According to DFT (PBE), trigonal FeNiSeTe in P3m1, trigonal (3 + 3 superlattice) has a density of states within about 0.4 eV of the Fermi level of 0.982 states/eV per atom, a spin polarisation near the Fermi level of -33.89 % and a largest spin moment on one atom of 2.388 μB.
At the DFT (PBE) level, C15 ZrZn2 (remark: doubtful) shows a density of states within about 0.4 eV of the Fermi level of 0.967 states/eV per atom.
According to DFT (PBE), trigonal intermetallic Hf3NbFe8 in P3m1, trigonal (no spin) has a density of states within about 0.4 eV of the Fermi level of 1.500 states/eV per atom.
At the DFT-LDA level, Mo3Au in Fm-3m shows a density of states within about 0.4 eV of the Fermi level of 1.136 states/eV per atom.
According to LAK, a phosphorus-for-germanium substitution (P_Ge) in rhombohedral ordered Sn0.5Ge0.5 in R-3m, rhombohedral (7.14% P) has a density of states within about 0.4 eV of the Fermi level of 0.114 states/eV per atom.
At the DFT (PBE) level, cubic ZrIn3N4 (zirconium indium nitride) in Pm-3m, cubic shows a density of states within about 0.4 eV of the Fermi level of 0.259 states/eV per atom and an energy of mixing from ZrN and InN in the Fm-3m structure of 134.5 meV/atom.
According to DFT (PBEsol), a neutral boron vacancy (V_B) (site 2 of 2) in monoclinic FeNiB2 (iron nickel boride) in P21/m, monoclinic (32-atom cell) has a density of states within about 0.4 eV of the Fermi level of 0.523 states/eV per atom, a spin polarisation near the Fermi level of -24.35 %, a net spin moment of the cell of 3.369 μB and a largest spin moment on one atom of 0.967 μB.
According to DFT (PBE), a neutral boron vacancy (V_B) in rhombohedral AlBSb2 in R3m, rhombohedral (28-atom cell) (remark: doubtful) has a density of states within about 0.4 eV of the Fermi level of 0.178 states/eV per atom.